PBEsol+SOC gives Co substituting for Si (6-fold site) in BaSi4O9 [P-6c2] (1 in 8) a net spin moment of the cell of 0.997 μB, a largest spin moment on one atom of 0.727 μB and a largest orbital moment on one atom, in size of 0.431 μB.